tetragonal CoNdRuSi₂ [I4̄m2]; r²SCAN; volume of the conventional unit cell 163.1 Å³; number of atoms in the cell 10
rhombohedral CdHgSSe [R3m]; r2SCAN+D4; unit cell volume (hexagonal axes) 326.2 Å³; number of formula units Z 3; volume per atom 27.19 Å³
cubic AlTaW₂ [Fm3̄m]; rMS-RPBEl; cell volume V 256.1 Å³; number of formula units Z 4
orthorhombic Ba₃SSi [Imma]; r²SCAN; unit cell volume (Z = 4) 811.1 Å³; volume per atom 40.55 Å³
tetragonal AgCuHgS₄Zr [I4̄]; r²SCAN; unit-cell volume 366.8 Å³; number of formula units Z 2
Li5HF6 [P1]; HSE06; unit cell volume (12 atoms) 101.5 Å³
monoclinic Ni₅Pt₂ [C2/m]; PBEsol; unit cell volume 165.9 Å³; number of formula units Z 2; volume per atom 11.85 Å³
orthorhombic Au₅Co [Cmmm]; HSE06 (remark: not the ground state); unit cell volume 202.7 Å³; number of atoms in the cell 12